Simulation summary

When MgHfN2 (Pnma) is calculated with r2SCAN, the E_coh (SOC) is 5.96 eV atom⁻¹.

We ran r2SCAN on Ca₂Ir₂O₇ (Fd3̄m) and found that its E_coh (SOC) is 5.17 eV atom⁻¹.

We ran r2SCAN on Na₂LaIrH₈ (P3̄m1) and found that its E_coh (SOC) is 3.08 eV atom⁻¹.

When Li₂IrCl₆ (lithium hexachloroiridate(IV)) (R3̄) is calculated with r²SCAN+rVV10, the E_coh (SOC) is 3.32 eV atom⁻¹.